| crystal | space group | functional | volume of the unit cell [Å³] | number of formula units Z |
|---|---|---|---|---|
| Y₂O₃ | No. 60 | SevenNet-0 (machine-learned potential) | 289.7 | 4 |